Within r2SCAN meta-GGA, SnIn2Ir2RuY3 (space group Amm2, no. 38) is found to have a colour CIELAB (L*) of 74, a colour CIELAB (a*) of 6, a colour CIELAB (b*) of -3 and a colour CIELAB (C*) of 6.

Within r2SCAN meta-GGA, MoTi4N4 (space group I4/m, no. 87) is found to have an interband ε2 (3 eV) of 13 and an interband ε2 (5 eV) of 6.4.

Within r2SCAN meta-GGA, CoMnLaSi2 (space group I-4m2, no. 119) is found to have a formation energy of -0.61 eV/atom.

Within r2SCAN meta-GGA, Pt2Pd3Sb (space group Cmmm, no. 65) is found to have an elastic constant (C11) of 231 GPa, an elastic constant (C12) of 180 GPa, an elastic constant (C13) of 163 GPa, an elastic constant (C22) of 228 GPa, an elastic constant (C23) of 193 GPa and an elastic constant (C33) of 231 GPa.

Within HSE06 hybrid DFT, Ag2SrSiSe3S (space group P1, no. 1) is found to have an electronic permittivity of 6.21, a refractive index of 2.49, a birefringence of 0.235, a reflectance below the gap of 0.182 and an electronic polarisability of 28.8 Å³ per formula unit.

Within r2SCAN meta-GGA, ZnK3H5 (space group I4/mcm, no. 140) is found to have a mean phonon frequency (K) of 106 cm-1, a mean phonon frequency (Zn) of 126 cm-1 and a mean phonon frequency (H) of 825 cm-1.

Rb2Ga4O7 (space group P-31m) was studied in r2SCAN shifted to the HSE06 gap, where its refractive index at 589 nm (across c) equals 1.88 and its refractive index at 589 nm (along c) equals 1.85.

C6H14N4O6 (space group P21/c, no. 14) ((100) plane strained biaxially by +4.5%) was studied in r2SCAN+D3(BJ), where its energy relative to the unstrained cell equals 2.180 meV/atom and its mean in-plane stress, positive in tension equals 0.884 GPa.